Q: What does r²SCAN with HSE06 band edges give for a vacant oxygen site in KNa₂P₃O₉ (P-1, No. 2) (Wyckoff 2i, x = 0.26, y = 0.58, z = 0.87, growth conditions giving the defect its lowest formation energy) (remark: further charges may be stable; From another starting structure this defect rearranged the whole cell, so a lower form exists, its energies are upper limits, and its levels may be wrong)?
A: The formation energy (EF = Eg/2) is 0.93 eV.

Q: What does r²SCAN with HSE06 band edges give for substitutional zirconium on the lanthanum site in La₂Zn₂O₅ (Pnma, No. 62) (growth conditions giving the lowest defect formation energy)?
A: The formation energy (EF = Eg/2) is 1.27 eV.

Q: What does r²SCAN with HSE06 band edges give for substitutional lithium on the cadmium site in Cu₂CdSnSe₂S₂ (Fmm2, No. 42) (growth conditions giving the lowest defect formation energy)?
A: The formation energy (EF = Eg/2) is 0.24 eV.

Q: What does r²SCAN with HSE06 band edges give for a vacant copper site in CuBSeS (Cc, No. 9) (growth conditions giving the lowest defect formation energy)?
A: The formation energy (EF = Eg/2) is -0.61 eV.

Q: What does r²SCAN with HSE06 band edges give for Si on N's site in CuSCN (P63mc) (in equilibrium with the phases into which the crystal would decompose)?
A: The formation energy (EF = Eg/2) is 6.11 eV.

Q: What does r²SCAN with HSE06 band edges give for substitutional nickel on the zirconium site in Zr₃SiO₈ (I-42m, No. 121) (Wyckoff 4d, x = 0, y = 0.5, z = 0.25, most favourable chemical potentials for this defect)?
A: The formation energy (EF = Eg/2) is 0.52 eV.

Q: What does r²SCAN with HSE06 band edges give for Pr on Ga's site in Ga2GeSe (I-42d) (in the growth that favours it most)?
A: The formation energy (EF = Eg/2) is 2.87 eV.

Task: estimate the r²SCAN+rVV10 with HSE06 band edges result for substitutional lithium on the beryllium site in Hg₂BeTe₃ (Cmc2₁, No. 36) (growth conditions giving the lowest defect formation energy).
Answer: formation energy (EF = Eg/2) 0.17 eV

Q: What does r²SCAN+rVV10 with HSE06 band edges give for Cd vacancy in Ag2CdSiSe3S (Cm) (in the growth that favours it most) (remark: further charges may be stable)?
A: The formation energy (EF = Eg/2) is 0.56 eV.

Task: estimate the r²SCAN+rVV10 with HSE06 band edges result for gallium on the silver site in Ag₂GaAlSe₄ (I-4, No. 82) (Wyckoff position 2a at (0, 0, 0), chemical potentials most favourable to the defect) (remark: further charges may be stable).
Answer: formation energy (EF = Eg/2) 1.36 eV

Task: estimate the r²SCAN+rVV10 with HSE06 band edges result for interstitial H in LaMg3Bi3 (R-3) (in the growth that favours it most).
Answer: formation energy (EF = Eg/2) 1.00 eV

Task: estimate the r²SCAN+rVV10 with HSE06 band edges result for F on Se's site in GeSe2 (Fdd2) (site 16b at 0.06 0.13 0.67, in the growth that favours it most).
Answer: formation energy (EF = Eg/2) 1.23 eV

Q: What does r²SCAN+rVV10 with HSE06 band edges give for Al on Zn's site in Cd2ZnTe2Se (Cmc21) (in the growth that favours it most)?
A: The formation energy (EF = Eg/2) is -0.11 eV.

Task: estimate the r²SCAN+rVV10 with HSE06 band edges result for Bi vacancy in Bi2Se3 (C2/m) (site 4i at 0.02 0 0.29, in the growth that favours it most).
Answer: formation energy (EF = Eg/2) 0.91 eV

Q: What does r²SCAN with HSE06 band edges give for interstitial Ge in Ca4GeN4 (P21/c) (in the growth that favours it most) (remark: further charges may be stable)?
A: The formation energy (EF = Eg/2) is 2.86 eV.

Task: estimate the r²SCAN with HSE06 band edges result for substitutional boron on the indium site in ZrAuIn (F-43m, No. 216) (growth conditions giving the lowest defect formation energy).
Answer: formation energy (EF = Eg/2) 3.92 eV